YScV2O8 in I-4 by PET-OMat-S (machine-learned potential) → unit-cell volume 276.1 Å³, number of formula units Z 2
Ba2CoO3I in P4/nmm, #129 by r2SCAN+U+rVV10 → unit-cell volume 282.1 Å³, number of formula units Z 2, volume per atom 20.15 Å³
purple plague (AuAl2) in Fm-3m, #225 by r²SCAN → unit-cell volume 218.3 Å³, number of formula units Z 4
In2S2Se in R-3m, #166 by MACE-MPA-0+D3(BJ) (machine-learned potential) → unit-cell volume (hexagonal axes) 344.4 Å³, number of formula units Z 3, volume per atom 22.96 Å³